Simulation summary

Task: estimate the r2SCAN result for rhombohedral Ba$_4$ZnIr$_3$O$_{12}$ in R-3m, #166.
Answer: Bader partial charge averaged over Ba sites 1.63 e, Bader partial charge averaged over Zn sites 1.45 e, Bader partial charge averaged over Ir sites 1.79 e and Bader partial charge averaged over O sites -1.11 e

Task: estimate the r²SCAN+U result for cubic Rb$_2$PuBr$_6$ in Fm-3m, #225.
Answer: Bader partial charge averaged over Rb sites 0.89 e, Bader partial charge averaged over Pu sites 2.08 e and Bader partial charge averaged over Br sites -0.64 e

Q: What does r2SCAN give for monoclinic Ti$_6$CO$_3$N$_2$ in C2/m, #12?
A: The Bader partial charge averaged over Ti sites is 1.72 e, the Bader partial charge averaged over C sites is -2.06 e, the Bader partial charge averaged over O sites is -1.47 e and the Bader partial charge averaged over N sites is -1.91 e.

Task: estimate the r²SCAN+rVV10 result for RbAgOsCl6 in P1.
Answer: Bader partial charge averaged over Rb sites 0.88 e, Bader partial charge averaged over Ag sites 0.62 e, Bader partial charge averaged over Os sites 1.52 e and Bader partial charge averaged over Cl sites -0.50 e

Q: What does r2SCAN give for rhombohedral Sc$_4$MgRu$_2$Ga in R-3m, #166?
A: The Bader partial charge averaged over Sc sites is 1.42 e, the Bader partial charge averaged over Mg sites is 1.37 e, the Bader partial charge averaged over Ru sites is -2.89 e and the Bader partial charge averaged over Ga sites is -1.28 e.

Q: What does r2SCAN give for tetragonal UMn$_2$Si$_2$ in I4/mmm, #139?
A: The Bader partial charge averaged over U sites is 1.46 e, the Bader partial charge averaged over Mn sites is 0.26 e and the Bader partial charge averaged over Si sites is -0.98 e.

Q: What does r²SCAN+rVV10 give for monoclinic CsPaOSe$_2$ in P2$_1$/m, #11?
A: The Bader partial charge averaged over Cs sites is 0.84 e, the Bader partial charge averaged over Pa sites is 2.44 e, the Bader partial charge averaged over O sites is -1.11 e and the Bader partial charge averaged over Se sites is -1.08 e.

Task: estimate the r2SCAN result for hexagonal V$_4$GeAsN$_2$ in P-6m2, #187.
Answer: Bader partial charge averaged over V sites 1.32 e, Bader partial charge averaged over Ge sites -0.82 e, Bader partial charge averaged over As sites -0.96 e and Bader partial charge averaged over N sites -1.75 e

Task: estimate the r²SCAN+U result for cubic Ac$_2$CoMnO$_6$ in Fm-3m, #225.
Answer: Bader partial charge averaged over Co sites 1.43 e, Bader partial charge averaged over Mn sites 1.96 e, Bader partial charge averaged over Ac sites 2.29 e and Bader partial charge averaged over O sites -1.33 e

Task: estimate the r²SCAN+rVV10 result for monoclinic C$_{16}$H$_{17}$BrO$_4$ in P2$_1$, #4.
Answer: Bader partial charge averaged over C sites 0.24 e, Bader partial charge averaged over H sites 0.06 e, Bader partial charge averaged over O sites -1.18 e and Bader partial charge averaged over Br sites -0.09 e

Task: estimate the r2SCAN result for orthorhombic Y$_2$Pt in Cmc2$_1$, #36.
Answer: Bader partial charge averaged over Y sites 1.33 e and Bader partial charge averaged over Pt sites -2.65 e

Q: What does r2SCAN give for orthorhombic La$_2$Fe$_2$Ga in Immm, #71?
A: The Bader partial charge averaged over La sites is 1.11 e, the Bader partial charge averaged over Fe sites is -0.63 e and the Bader partial charge averaged over Ga sites is -0.96 e.

Task: estimate the r2SCAN result for hexagonal Ca$_2$Ag$_3$Al in P6$_3$/mmc, #194.
Answer: Bader partial charge averaged over Ca sites 1.35 e, Bader partial charge averaged over Ag sites -0.93 e and Bader partial charge averaged over Al sites 0.11 e

Q: What does r2SCAN give for AgAu4Zn15 in P4/mmm?
A: The Bader partial charge averaged over Ag sites is -0.35 e, the Bader partial charge averaged over Au sites is -0.90 e and the Bader partial charge averaged over Zn sites is 0.26 e.

Task: estimate the r²SCAN+rVV10 result for triclinic C$_{30}$H$_{18}$N$_{10}$PtS$_6$ in P-1, #2.
Answer: Bader partial charge averaged over Pt sites 0.54 e, Bader partial charge averaged over C sites 0.26 e, Bader partial charge averaged over N sites -1.30 e, Bader partial charge averaged over H sites 0.15 e and Bader partial charge averaged over S sites 0.31 e

Task: estimate the r²SCAN+rVV10 result for C12H12BIN2O3 in P-1.
Answer: Bader partial charge averaged over C sites 0.13 e, Bader partial charge averaged over H sites 0.24 e, Bader partial charge averaged over B sites 2.30 e, Bader partial charge averaged over O sites -1.39 e, Bader partial charge averaged over N sites -1.33 e and Bader partial charge averaged over I sites 0.08 e

Q: What does r2SCAN give for triclinic Ag$_5$Ga$_2$Sn$_2$ in P-1, #2?
A: The Bader partial charge averaged over Ag sites is -0.16 e, the Bader partial charge averaged over Ga sites is 0.16 e and the Bader partial charge averaged over Sn sites is 0.24 e.

Task: estimate the r2SCAN result for tetragonal Hf$_2$RuB$_2$ in P4/mbm, #127.
Answer: Bader partial charge averaged over Hf sites 1.72 e, Bader partial charge averaged over Ru sites -0.87 e and Bader partial charge averaged over B sites -1.28 e

Task: estimate the r²SCAN+rVV10 result for trigonal Cs$_4$Au$_6$Se$_5$ in P31m, #157.
Answer: Bader partial charge averaged over Cs sites 0.81 e, Bader partial charge averaged over Au sites -0.14 e and Bader partial charge averaged over Se sites -0.48 e

Task: estimate the r²SCAN+U result for triclinic Ni$_{15}$O$_{28}$ in P1, #1.
Answer: Bader partial charge averaged over Ni sites 1.52 e and Bader partial charge averaged over O sites -0.81 e

Task: estimate the r²SCAN+rVV10 result for triclinic C$_8$H$_{14}$N$_4$O$_4$ in P-1, #2.
Answer: Bader partial charge averaged over C sites 0.71 e, Bader partial charge averaged over H sites 0.34 e, Bader partial charge averaged over O sites -1.28 e and Bader partial charge averaged over N sites -1.35 e

Q: What does r²SCAN+rVV10 give for monoclinic AgSe$_2$Cl in P2$_1$/c, #14?
A: The Bader partial charge averaged over Ag sites is 0.49 e, the Bader partial charge averaged over Se sites is 0.06 e and the Bader partial charge averaged over Cl sites is -0.60 e.

Task: estimate the r²SCAN+rVV10 result for monoclinic Ba$_2$Cd$_2$Sb$_3$ in C2/m, #12.
Answer: Bader partial charge averaged over Ba sites 1.30 e, Bader partial charge averaged over Cd sites 0.25 e and Bader partial charge averaged over Sb sites -1.04 e

Task: estimate the r2SCAN result for tetragonal Ca$_2$AlNbO$_6$ in I4/m, #87.
Answer: Bader partial charge averaged over Ca sites 1.62 e, Bader partial charge averaged over Al sites 2.60 e, Bader partial charge averaged over Nb sites 2.85 e and Bader partial charge averaged over O sites -1.45 e